Calculated properties

| Compound | Space group | Theory | Remark | Result |
|---|---|---|---|---|
| SrCaSi | F-43m | OFR2 | - | volume of the unit cell 396.3 Å³; number of atoms in the cell 12 |
| V₂CrTe₄ | C2/m | r²SCAN | - | volume of the unit cell (14 atoms) 344.7 Å³; volume per atom 24.62 Å³ |
| tantalum mononitride (TaN) | P6₃/mmc | SevenNet-0 (machine-learned potential) | - | volume of the unit cell (4 atoms) 43.73 Å³ |
| pyrite-type NiS2 | Pa-3 | PET-MAD-S 1.6 (machine-learned potential) | - | volume of the unit cell (Z = 4) 176.2 Å³; volume per atom 14.68 Å³ |
| MgPbSe₂ | Pmmn | rev-vdW-DF2 | - | volume of the unit cell (Z = 2) 231.7 Å³ |
| arsenic(III) selenide (As₂Se₃) | Pnma | PET-OMAD-S (machine-learned potential) | - | volume of the unit cell (Z = 4) 471.3 Å³; volume per atom 23.56 Å³ |
| barium copper sulfide fluoride (BaCuSF) | P4/nmm | revTPSS | - | volume of the unit cell (Z = 2) 149.4 Å³ |
| PbCdP₂ | I-42d | GGA-PBEsol | - | volume of the unit cell (Z = 4) 424.0 Å³ |
| WIrO₅ | Amm2 | HSE | - | volume of the unit cell (14 atoms) 179.9 Å³ |
| MgSn3Sb3Te | Pm-3m | r2SCAN+rVV10 | - | volume of the unit cell (Z = 1) 227.7 Å³; volume per atom 28.46 Å³ |
| Y₄Si₃GeO₁₄ | Pm | MACE-MPA-0 (machine-learned potential) | - | volume of the unit cell 299.1 Å³; number of formula units Z 1 |
| InKO₂ | P-3m1 | PBEsol+D3 | - | volume of the unit cell (4 atoms) 57.81 Å³ |
| RuFe2Pd | P4/mmm | MACE-MPA-0 (machine-learned potential) | not the ground state | volume of the unit cell 54.72 Å³; number of formula units Z 1 |
| Mg4ZnO5 | I4/m | r²SCAN | - | volume of the unit cell 187.6 Å³; number of formula units Z 2 |
| NbTaP₂ | P1 | PET-OMat-S (machine-learned potential) | - | volume of the unit cell 192.5 Å³; number of atoms in the cell 12 |
| BiAlPt₂Zr₂ | I-42d | GGA-PBEsol | - | volume of the unit cell 504.9 Å³; number of formula units Z 4 |
| TaSn₂CrO₆ | R3 | r²SCAN | - | volume of the unit cell (hexagonal axes, 30 atoms) 493.8 Å³ |
| ZnCaSb₂ | P4/nmm | GGA-PBEsol | - | volume of the unit cell 196.1 Å³; number of formula units Z 2 |
| Co₃Ba₂O₅ | Immm | PBE+U | - | volume of the unit cell 285.4 Å³; number of formula units Z 2 |
| SnGe₅C₂ | P3m1 | GFN1-xTB (tight binding) | - | volume of the unit cell (8 atoms) 135.1 Å³ |
| lithium auride (LiAu) | Fd-3m | GGA-PBE | - | volume of the unit cell 264.3 Å³; number of atoms in the cell 16 |
| Bi₁₄O₃₄S₅ | C2 | r2SCAN+rVV10 | - | volume of the unit cell 1572 Å³; number of formula units Z 2 |
| hessite (silver(I) telluride) | - | HSE | - | volume of the unit cell (Z = 4) 280.3 Å³; volume per atom 23.36 Å³ |
| hafnium germanate (HfGeO₄) | P4/nbm | HSE | - | volume of the unit cell 121.9 Å³; number of atoms in the cell 12 |
| GeSc₂Sb₂Te₇ | P3m1 | LDA | - | volume of the unit cell (12 atoms) 346.7 Å³ |
| Sr₂SeSO₂ | R3m | SevenNet-l3i5 (machine-learned potential) | - | volume of the unit cell (hexagonal axes, Z = 3) 436.4 Å³ |
| Al₂Cs₂P₂S | C2/m | PET-OMat-S (machine-learned potential) | - | volume of the unit cell (Z = 2) 400.9 Å³ |
| SnCd₃Pb₂S₆ | P3m1 | GGA-PBEsol | - | volume of the unit cell (Z = 1) 266.9 Å³ |
| LuMgTiH7 | P-3 | r2SCAN+rVV10 | - | volume of the unit cell 495.0 Å³; number of atoms in the cell 60; volume per atom 8.250 Å³ |
| SiC | Pmma | Tersoff (force field) | - | volume of the unit cell (8 atoms) 84.97 Å³; volume per atom 10.62 Å³ |
| Hg2ZnTe3 | Imm2 | r²SCAN | - | volume of the unit cell 396.2 Å³; number of formula units Z 2 |
| La3Ni3Cu | Cmcm | r²SCAN | - | volume of the unit cell 572.0 Å³; number of formula units Z 4 |